DFT results

With DFT (r2SCAN), we obtain for ErGa5Ni (P4/mmm) (cell parameters taken from ScNiGa5) a net moment of 0.37 μB per atom.

Calculations on CoPtV2 (P4/mmm) with DFT (r2SCAN) yield a net moment of 0.00 μB per atom.

With r2SCAN+rVV10, we obtain for GeSn2Ta5 (Cmcm) a net moment of 0.00 μB per atom.

Calculations on HSSc (P-6m2) with r2SCAN+rVV10 yield a net moment of 0.00 μB per atom.

With hybrid DFT (HSE06), we obtain for CeCuHf2N4 (Cmcm) (ε_biax = +2.4% in the (001) plane, all other strains zero) a net moment of 0.12 μB per atom.

With r2SCAN+U, we obtain for Cu2PdF6 (C2/c) a net moment of 0.00 μB per atom.

Calculations on O2SrTi (R-3m) with r2SCAN+U yield a net moment of 0.00 μB per atom.

Calculations on CuFeHfZr (F-43m) with DFT (r2SCAN) yield a net moment of 0.08 μB per atom.